{"formula": "ordered Sr0.25Ca0.75Sb2", "sg": "Cm", "xc": "DFT-HSE06", "conventional cell volume (24 atoms) [Å³]": 720.5}
{"formula": "RbPbI2Br", "sg": "P4/mmm", "xc": "PET-OMat-S (machine-learned potential)", "unit cell volume (Z = 1) [Å³]": 243.7, "volume per atom [Å³]": 48.73}